GGA-PBEsol gives RuPdNi2Si2 [P4mm, #99] a density of states within about 0.2 eV of the Fermi level of 0.552 states/eV per atom, a shear modulus (Hill average) of 66.43 GPa, a Young's modulus (Hill average) of 181.9 GPa, an elastic constant C11 of 260.3 GPa, an elastic constant C12 of 229.2 GPa and an elastic constant C13 of 187.0 GPa.
HSE06 predicts that UZn2Ge2 [I4/mmm, #139] has a density of states within about 0.2 eV of the Fermi level of 0.274 states/eV per atom, a spin polarisation near the Fermi level of 3.15 % and a largest spin moment on one atom of 2.307 μB.